DFT results

Compound	Theory	Total magnetic moment [μB/formula unit]
Heusler Co2FeGe	revTPSS	5.75